{"compound": "cubic VCo3", "space_group": "Pm-3m", "method": "DFT (r2SCAN)", "electric field gradient Vzz at V [×10²¹ V/m²]": 0.00, "electric field gradient Vzz at Co [×10²¹ V/m²]": -1.50, "asymmetry parameter of the electric field gradient at Co": 0.00, "modulus of the cobalt nuclear quadrupole coupling e²Qq/h [MHz]": 15.2, "highest zero-field quadrupole resonance frequency of the Co nuclei [MHz]": 3.26}
{"compound": "rhombohedral ordered FrBr0.375Cl0.625", "space_group": "R-3m", "method": "r2SCAN+rVV10", "electric field gradient Vzz at Br [×10²¹ V/m²]": 0.35, "asymmetry parameter of the electric field gradient at Br": 0.87, "modulus of the bromine nuclear quadrupole coupling e²Qq/h [MHz]": 2.59, "highest zero-field quadrupole resonance frequency of the Br nuclei [MHz]": 1.45}
{"compound": "tetragonal VNi15Ge4", "space_group": "P4/mmm", "method": "DFT (r2SCAN)", "electric field gradient Vzz at V [×10²¹ V/m²]": 1.65, "asymmetry parameter of the electric field gradient at V": 0.00, "modulus of the vanadium nuclear quadrupole coupling e²Qq/h [MHz]": 2.07, "highest zero-field quadrupole resonance frequency of the V nuclei [MHz]": 0.443}
{"compound": "tetragonal ScNi15Ge4", "space_group": "P4/mmm", "method": "DFT (r2SCAN)", "electric field gradient Vzz at Sc [×10²¹ V/m²]": 0.61, "asymmetry parameter of the electric field gradient at Sc": 0.00, "modulus of the scandium nuclear quadrupole coupling e²Qq/h [MHz]": 3.22, "highest zero-field quadrupole resonance frequency of the Sc nuclei [MHz]": 0.691}
{"compound": "rhombohedral BaSrPdSi", "space_group": "R3m", "method": "r2SCAN+rVV10", "electric field gradient Vzz at Si [×10²¹ V/m²]": -0.63, "asymmetry parameter of the electric field gradient at Si": 0.00}
{"compound": "rhombohedral Cu3PuSe3", "space_group": "R-3", "method": "DFT (r2SCAN)", "electric field gradient Vzz at Cu [×10²¹ V/m²]": -1.04, "asymmetry parameter of the electric field gradient at Cu": 0.68, "modulus of the copper nuclear quadrupole coupling e²Qq/h [MHz]": 5.56, "highest zero-field quadrupole resonance frequency of the Cu nuclei [MHz]": 2.98, "electric field gradient Vzz at Se [×10²¹ V/m²]": 2.75, "asymmetry parameter of the electric field gradient at Se": 0.46}
{"compound": "orthorhombic ordered NaBr0.8Cl0.2", "space_group": "Immm", "method": "r2SCAN+rVV10", "electric field gradient Vzz at Cl [×10²¹ V/m²]": 0.75, "asymmetry parameter of the electric field gradient at Cl": 0.77, "modulus of the chlorine nuclear quadrupole coupling e²Qq/h [MHz]": 1.49, "highest zero-field quadrupole resonance frequency of the Cl nuclei [MHz]": 0.817}
{"compound": "Cs2KLiTe2", "space_group": "Ibam", "method": "r2SCAN+rVV10", "electric field gradient Vzz at Cs [×10²¹ V/m²]": 5.69, "asymmetry parameter of the electric field gradient at Cs": 0.61, "modulus of the cesium nuclear quadrupole coupling e²Qq/h [MHz]": 0.472, "highest zero-field quadrupole resonance frequency of the Cs nuclei [MHz]": 0.097, "electric field gradient Vzz at K [×10²¹ V/m²]": -2.15, "asymmetry parameter of the electric field gradient at K": 0.45}
{"compound": "monoclinic LiNpCl5", "space_group": "C2/c", "method": "r2SCAN+U", "electric field gradient Vzz at Li [×10²¹ V/m²]": -0.013, "asymmetry parameter of the electric field gradient at Li": 0.78, "modulus of the lithium nuclear quadrupole coupling e²Qq/h [MHz]": 0.013, "highest zero-field quadrupole resonance frequency of the Li nuclei [MHz]": 0.007}
{"compound": "monoclinic Rb2KGdI6", "space_group": "C2", "method": "r2SCAN+rVV10", "electric field gradient Vzz at K [×10²¹ V/m²]": 0.69, "asymmetry parameter of the electric field gradient at K": 0.34, "modulus of the potassium nuclear quadrupole coupling e²Qq/h [MHz]": 1.01, "highest zero-field quadrupole resonance frequency of the K nuclei [MHz]": 0.516, "electric field gradient Vzz at Gd [×10²¹ V/m²]": -2.47, "asymmetry parameter of the electric field gradient at Gd": 0.77}
{"compound": "cubic NaPt3O4", "space_group": "Pm-3n", "method": "DFT (r2SCAN)", "electric field gradient Vzz at Na [×10²¹ V/m²]": 0.00, "electric field gradient Vzz at O [×10²¹ V/m²]": -16.5, "asymmetry parameter of the electric field gradient at O": 0.00, "modulus of the oxygen nuclear quadrupole coupling e²Qq/h [MHz]": 10.2, "highest zero-field quadrupole resonance frequency of the O nuclei [MHz]": 3.06}
{"compound": "RbMnP2S7", "space_group": "C2", "method": "r2SCAN+rVV10", "electric field gradient Vzz at Rb [×10²¹ V/m²]": 3.61, "asymmetry parameter of the electric field gradient at Rb": 0.68, "modulus of the rubidium nuclear quadrupole coupling e²Qq/h [MHz]": 11.7, "highest zero-field quadrupole resonance frequency of the Rb nuclei [MHz]": 6.26, "electric field gradient Vzz at Mn [×10²¹ V/m²]": 2.33, "asymmetry parameter of the electric field gradient at Mn": 0.08}